Calculated properties

Task: estimate the r2SCAN result for Au6Bi5 in Cmmm.
Answer: energy above the convex hull 52 meV atom⁻¹, cohesion energy 2.86 eV/atom, density of states at the Fermi level 0.40 per eV per atom, bare electronic specific heat coefficient γ 10.3 mJ/(mol K²), crystallographic density Dx 13.93 g/cm³ and spin-orbit-corrected formation energy per atom 0.093 eV/atom

Measurements on AlP (F-43m) find a heat capacity of 42 J/(mol K) (298 K) and a standard entropy of 11.3 cal/(mol K) (298 K). Measurements on AlP (zinc blende, F-43m) find a linear thermal expansion coefficient of 4.5 10⁻⁶/K.
Q: What does r2SCAN give for AlP in Cmc21?
A: The mean coefficient of linear thermal expansion at T = 300 K is 2.881 ppm/°C, the average Grüneisen parameter at 300 K is 0.475, the Cp at 300 K is 40.96 J/(mol K) and the entropy at 298.15 K is 40.82 J/(mol K).